[DFT (PBEsol)] B19 TiPd (space group Pmma), Nb substituting for Ti, 1 in 16: density of states within about 0.4 eV of the Fermi level = 1.152 states/eV per atom
[r2SCAN meta-GGA] Mg6HgIn (space group No. 187): formation energy = -0.13 eV/atom
[DFT (PBEsol)] ilmenite-type lithium niobate (space group No. 148), Gd atom occupying a Nb lattice site, site fraction 1/8: substitution energy = 3.01 eV
[r2SCAN meta-GGA] Ni7AgIn4 (space group No. 44), external pressure of 7.5 GPa: longest distance from Ni to its first shell of neighbours = 2.960 Å, change in volume = -4.552 %
[r2SCAN meta-GGA] Mg4PdCu2 (space group R-3m): resistivity times mean free path along worst axis = 12.8 ×10⁻¹⁶ Ω m²
[r2SCAN+U+rVV10] CuN4H12I4 (space group No. 12): site moments (Cu) = 0.67 μB, site moments (N) = 0.03 μB
[r2SCAN meta-GGA] Sc2Fe5GeB2 (space group P4/mbm): mean Bader charge (Sc) = 1.50 e, mean Bader charge (Fe) = -0.11 e, mean Bader charge (Ge) = -0.60 e, mean Bader charge (B) = -0.93 e
[r2SCAN meta-GGA] BaHgF4 (space group No. 15): hole mass (along b) = 4.4 m_e, hole mass (at 4° from [10−1]) = 5.0 m_e, hole mass (at 24° from the normal to the ab plane) = 8.3 m_e
[r2SCAN+SOC] La2Cu2O5 (space group No. 55), Se atom occupying a Cu lattice site, site fraction 1/8: density of states within about 0.4 eV of the Fermi level = 0.189 states/eV per atom
[HSE06 hybrid DFT] Sr2YbNbO6 (space group P21/c): calculated least direct gap = 4.87 eV
[r2SCAN meta-GGA] YCd3 (space group No. 225): states at the Fermi level = 0.31 per eV per atom
[r2SCAN+rVV10] RbCuAu2S2 (space group No. 12): bulk modulus = 20 GPa
[r2SCAN+rVV10] Fm-3m PbTe(100) on P41212 TeO2(101): work of separation = 0.494 J/m², shortest distance across = 2.50 Å, interface dipole = 0.0266 eV
[r2SCAN meta-GGA] Ta5Nb2W5 (space group No. 12): width of hyperbolic range = 0.00 eV, mean interband ε2 from 800 to 2500 nm = 30
[r2SCAN meta-GGA] La2W2Si2C (space group No. 12): plasma frequency = 2.32 eV, rms Fermi velocity = 4.08 ×10⁵ m/s, resistivity times mean free path = 39.9 ×10⁻¹⁶ Ω m², lowest plasma frequency = 2.13 eV, highest plasma frequency = 2.54 eV, resistivity times mean free path along best axis = 33.7 ×10⁻¹⁶ Ω m²
[LAK] ordered Cd0.5Zn0.5S (space group No. 122), in the unit cell of MgZnS2: calculated smallest direct gap = 2.620 eV
[MS0] ordered Ta0.5Nb0.5C (space group No. 187): volume = 11.1 Å³/atom
[r2SCAN meta-GGA] tetragonal Nb5Ge3: zero point swelling = 0.32 % of volume, volume at 300 K = 16.80 Å³/atom, density at 300 K = 8.43 g/cm³, static bulk modulus = 188 GPa, bulk modulus at 0 K = 186 GPa, bulk modulus at 300 K = 183 GPa [measured: density 8.55 g/cm³ (W5Si3 type, X-ray density)]
[r2SCAN meta-GGA] Sr3Au2Al4 (space group No. 12): width of hyperbolic range = 0.00 eV, mean interband ε2 from 800 to 2500 nm = 32
[DD-RSH-CAM] Pr2MoB2O9 (space group No. 2), O-site vacancy, site multiplicity 2, Wyckoff letter i, coordinates 0.36, 0.06, 0.38 (remark: further charges may be stable; 4f levels left out): transition level above valence band (+2/+1) = 3.21 eV, transition level below conduction band (+2/+1) = 3.24 eV, transition level above valence band (+1/0) = 4.41 eV, transition level below conduction band (+1/0) = 2.03 eV
[r2SCAN meta-GGA] La4Sb3O4 (space group No. 38): states at the Fermi level per eV per atom of its element (La 5d) = 0.053, states at the Fermi level per eV per atom of its element (La 4f) = 0.018, states at the Fermi level per eV per atom of its element (Sb 5s) = 0.011, states at the Fermi level per eV per atom of its element (Sb 5p) = 0.34, states at the Fermi level per eV per atom of its element (O 2p) = 0.009
[r2SCAN meta-GGA] Ru3Pt (space group No. 187): states at Fermi level with spin-orbit coupling = 0.77 per eV per atom, cohesive energy with spin-orbit coupling = 5.86 eV/atom
[r2SCAN+rVV10] ZnInGaTe2S2 (space group No. 5): hole mass (at 2° from a) = 0.15 m_e, hole mass (along b) = 1.1 m_e, hole mass (at 2° from the normal to the ab plane) = 6.4 m_e
[r2SCAN+SOC] Sc5Co2RhIn2 (space group P4/mbm): orbital moments (spins along a, Co) = 0.032 μB
[r2SCAN meta-GGA] ferroelectric RbH2PO4 (space group Fdd2): highest polar longitudinal frequency = 2632 cm-1
[r2SCAN meta-GGA] Pt5AgZn4 (space group No. 123): electrons per atom (filled shells, Pt 5d) = 9.3, band centre from the Fermi level (filled shells, Pt 5d) = -3.13 eV, electrons per atom (filled shells, Ag 4d) = 9.8, band centre from the Fermi level (filled shells, Ag 4d) = -4.28 eV, electrons per atom (filled shells, Zn 3d) = 10, band centre from the Fermi level (filled shells, Zn 3d) = -7.31 eV
[r2SCAN meta-GGA] YCrB4-type YbAlB4: reflectance (450 nm) = 38 %, reflectance (550 nm) = 45 %, reflectance (633 nm) = 49 %, reflectance (650 nm) = 50 %
[r2SCAN+U] copper(II) hexafluorozirconate (space group No. 139): quadrupole coupling size (Zr) = 23.4 MHz, highest NQR line (Zr) = 7.03 MHz
[rev-vdW-DF2] CdI2-type hafnium ditelluride: volume = 29.9 Å³/atom
[r2SCAN meta-GGA] FeRh2Al3 (space group No. 123) (remark: metallic, and in good metals electrons carry most of the heat): bulk over shear modulus = 1.59, longitudinal sound speed = 6.36 km/s, transverse sound speed = 3.72 km/s, mean sound speed = 4.13 km/s, Debye temperature = 523 K, minimum lattice thermal conductivity = 1.4 W/(m K)
[r2SCAN meta-GGA] MnCu3 (space group No. 221), temperature: 300 K: median free path (heat carriers) = 6.6 nm, median speed (heat carriers) = 2.4 km/s, median lifetime (heat carriers) = 3.0 ps
[AM05] U2NiZnSn2 (space group No. 187): density of states within about 0.2 eV of the Fermi level = 1.514 states/eV per atom, spin polarisation near the Fermi level = 34.88 %, largest spin moment on one atom = 2.118 μB